rhombohedral Ba2NF [R-3m]; r²SCANh; ΔHf: -1.97 eV/atom